Calculated properties

Within PBE+U, RbNiSn3O8 (Cm) is found to have a volume of the unit cell (26 atoms) of 357.5 Å³.

CsVSSe2 (P-1) was studied in N12, where its cell volume V (10 atoms) equals 293.8 Å³.

VS3 (Cmcm) was studied in r²SCAN+D3(BJ) (remark: not the ground state; doubtful: a missing or small moment may come from starting with too little spin, or none), where its unit cell volume equals 274.5 Å³ and its number of formula units Z equals 4.

Within r²SCAN, Ba3B19O7 (P2_1) is found to have a conventional cell volume (Z = 4) of 1162 Å³ and a volume per atom of 10.02 Å³.